DFT results

Compound, Symmetry, Case, Method, Workfunction [eV]
LaMg2Ni9, #166, (11-20) surface plane, DFT-r2SCAN, 3.8
Sc2ZrNiAu2Al3, #38, "(010) surface plane, film 18.7 angstroms in thickness", r²SCAN+rVV10, 3.9
Sc4Ir3, #166, "(0001) surface plane, film 21.9 angstroms in thickness", DFT-r2SCAN, 2.9
MnAu2Sn6, #71, "(100) surface plane, film 9.0 angstroms in thickness", DFT-r2SCAN, 4.4